DFT results

Within r²SCAN+rVV10, P4/mmm CoPt(001) on Fm-3m MgSe(100) is found to have a shortest nearest-neighbor distance across the interface of 2.71 Å and an interface dipole potential step ΔV of 1.60 eV.

Within r²SCAN+rVV10, hexagonal tantalum diboride (10-11) grown on monoclinic Ba2ZnO3 (001) is found to have a shortest nearest-neighbor distance across the interface of 1.92 Å and an interface dipole potential step ΔV of 2.09 eV.